DFT results

We ran r2SCAN+rVV10 on Rb4Ce3YS8 [R-3m] and found that its cell volume (hexagonal axes, 48 atoms) is 1391 Å³. We ran r2SCAN+rVV10 on CsAgZrTe3 [Cmcm] and found that its cell volume is 794.4 Å³ and its number of atoms in the cell is 24. When corundum-type gallium oxide is calculated with PBEsol, the cell volume (hexagonal axes, 30 atoms) is 291.2 Å³ and the volume per atom is 9.707 Å³. When Sr3Mo4O12 [Im-3m] is calculated with r2SCAN, the cell volume (Z = 2) is 486.0 Å³. We ran SCC-DFTB (tight binding) on silver and found that its cell volume is 77.04 Å³, its number of atoms in the cell is 4 and its volume per atom is 19.26 Å³. When AlB2P3 [Imm2] is calculated with r2SCAN, the cell volume (12 atoms) is 172.0 Å³ and the volume per atom is 14.33 Å³. When GdRh4Cd [F-43m] is calculated with r2SCAN, the cell volume is 408.7 Å³, the number of atoms in the cell is 24 and the volume per atom is 17.03 Å³. When niobium pentoxide [Pbam] is calculated with MACE-MPA-0 (machine-learned potential), the cell volume is 248.1 Å³ and the number of formula units Z is 2. We ran MACE-MPA-0 (machine-learned potential) on Cs2ThI6 [Fm-3m] and found that its cell volume is 1855 Å³, its number of formula units Z is 4 and its volume per atom is 51.53 Å³. When Heusler MnNi2Ge [Fm-3m] is calculated with PBE, the cell volume (16 atoms) is 195.7 Å³ and the volume per atom is 12.23 Å³. When ordered In0.6Al0.4P [R3m] is calculated with PBE, the cell volume (hexagonal axes, 30 atoms) is 723.7 Å³. When InAlO3 [R3c] is calculated with r2SCAN, the cell volume (hexagonal axes) is 304.8 Å³ and the number of formula units Z is 6. When AuBiW2O8 [P-1] is calculated with HSEsol, the cell volume (Z = 1) is 163.3 Å³ and the volume per atom is 13.61 Å³. We ran LDA on InGaN2 [P3m1] and found that its cell volume is 52.67 Å³ and its number of formula units Z is 1. We ran optB86b-vdW on Li2MgBiH [Immm] and found that its cell volume is 349.8 Å³ and its number of atoms in the cell is 20. When Ti2S3O [Amm2] is calculated with PET-OMat-S (machine-learned potential), the cell volume (Z = 2) is 204.2 Å³.